Simulation summary

Formula, Space group, System, Method, Remark, Result
trigonal LaYGeCl2, #156, -, r2SCAN+rVV10, -, electron band mass 0.39 mₑ
monoclinic Ti3PtSi4, #6, uniaxial [001] strain of +1.5%, rSCAN, -, calculated band gap Eg 0.00 eV
triclinic C8H5ClN4, #2, -, r2SCAN+rVV10 shifted to the HSE06 gap, -, direct-transition absorption onset at α = 1 × 10⁴ cm⁻¹ 4.10 eV; calculated blueshift of the absorption onset from the bandgap 0.21 eV; direct-transition absorption onset at α = 10 × 10⁴ cm⁻¹ 4.20 eV; direct absorption coefficient at 589 nm 0.00 per μm; ideal solar cell efficiency for a 0.5 μm thick absorber with direct absorption only 0.0 %
CuAu-I ordered InGaAs2, -, "substitutional silicon impurity at the indium site next to an arsenic vacancy, ordered alloy structure", HSE, the host may rearrange around Si_In–v_As(0), metastable transition level ε(0/1+) measured from the VBM 0.30 eV; metastable transition level ε(0/1+) measured down from the CBM 0.33 eV
tetragonal Ta2Nb5Al, #139, -, r²SCAN, -, atomic volume 17.8 Å^3/atom
NiCm6Si2S14, P3, -, r²SCAN, -, in-plane (ab) hole effective mass 5.5 mₑ; hole effective mass along c 34 mₑ
tetragonal Rb2HgSnTe4, #121, -, r2SCAN+rVV10 and r2SCAN, -, Froehlich coupling parameter of the electron polaron 0.728; Eb (electron polaron) 11 meV; e⁻ polaron eff. mass 0.31 mₑ; αh 1.32; polaron binding energy for holes 21 meV; polaronic hole mass 1.1 mₑ
Fe3Si, I4/mmm, -, r²SCAN, -, ε2 at 0.5 eV excluding the intraband (Drude) term 49; ε2 at 0.75 eV excluding the intraband (Drude) term 57; ε2 at 1 eV excluding the intraband (Drude) term 58; ε2 at 1.25 eV excluding the intraband (Drude) term 45; ε2 at 1.5 eV excluding the intraband (Drude) term 33; ε2 at 2 eV excluding the intraband (Drude) term 25
CuC6H8O4·2H2O, P-1, -, r2SCAN+rVV10, -, single-crystal elastic constant C44 18.7 GPa; single-crystal elastic constant C55 19.8 GPa; single-crystal elastic constant C66 10.4 GPa; single-crystal elastic constant C14 -8.3 GPa; single-crystal elastic constant C15 9.1 GPa; single-crystal elastic constant C16 -2.5 GPa
tetragonal Mn3Co4Ga, #139, -, r²SCAN, -, average Bader charge of Mn 0.50 e; average Bader charge of Co -0.42 e; average Bader charge of Ga 0.20 e
monoclinic MgGa2TeO6, #15, T/K = 600, r²SCAN, -, intragranular κ_lat along the a axis (grain size 100 nm) 2.8 W m⁻¹ K⁻¹; b-axis lattice thermal conductivity of a single 100 nm grain 2.3 W m⁻¹ K⁻¹; κL along c in a single 100 nm grain 3.8 W m⁻¹ K⁻¹
monoclinic Hf2PtCu, #11, -, r²SCAN, -, calculated band gap Eg 0.00 eV
monoclinic KSb, #14, "substitutional oxygen impurity at the antimony site, 4e site (0.32, 0.6, 0.29)", r2SCAN+rVV10 with HSE06 band edges, -, transition level ε(0/1+) measured from the VBM 0.35 eV; transition level ε(0/1+) measured down from the CBM 0.88 eV; transition level ε(1-/0) measured from the VBM 0.57 eV; transition level ε(1-/0) measured down from the CBM 0.66 eV
monoclinic BiInGeO5, #15, -, r²SCAN, -, heat of formation -1.65 eV per atom
tetragonal AgCd2AlSe4(102) slab, #121, -, r²SCAN, -, E_surf 0.41 J/m²
HfZrTiNi2Pd2As4, Pm, -, r²SCAN, -, density of states at the Fermi level 0.13 per eV per atom